DFT results

Task: estimate the r²SCAN+U result for Tl2CdUBr8 (P2/m, monoclinic).
Answer: EFG V_zz (Tl) -7.08 ×10²¹ V/m², asymmetry parameter of the electric field gradient at Tl 0.82, EFG V_zz (Cd) -17.7 ×10²¹ V/m² and asymmetry parameter of the electric field gradient at Cd 0.19

Q: What does DFT-r2SCAN give for La4NS3 (Cmmm, orthorhombic)?
A: The EFG V_zz (N) is 0.23 ×10²¹ V/m², the asymmetry parameter of the electric field gradient at N is 0.44, the modulus of the nitrogen nuclear quadrupole coupling e²Qq/h is 0.113 MHz and the highest N NQR frequency is 0.097 MHz.